{"formula": "TaTiSi2As2", "sg": "P4mm, no. 99", "xc": "r2SCAN", "interband ε2 (0.5 eV)": 20, "interband ε2 (0.75 eV)": 17, "interband ε2 (1 eV)": 18, "interband ε2 (1.25 eV)": 17, "interband ε2 (1.5 eV)": 13, "interband ε2 (2 eV)": 17}
{"formula": "a-ZrO2–largely disordered Sr3Cr interface, with 2 O/nm² at the interface", "xc": "r2SCAN with HSE06 band edges", "remark": "a learned potential made the glass; doubtful", "hole barrier [eV]": 4.418}
{"formula": "NaIr2Ga2", "sg": "P4/mbm", "xc": "r2SCAN", "nearest neighbours (Ir–Ga) [Å]": 2.57, "nearest neighbours (Na–Ga) [Å]": 2.83}
{"formula": "RbPuSnS3", "sg": "P21/m", "xc": "r2SCAN+rVV10", "field gradient Vzz (Rb) [×10²¹ V/m²]": -4.87, "field gradient's asymmetry (Rb)": 0.18, "quadrupole coupling size (Rb) [MHz]": 15.7, "highest NQR line (Rb) [MHz]": 7.90, "field gradient Vzz (Sn) [×10²¹ V/m²]": -13.8, "field gradient's asymmetry (Sn)": 0.02}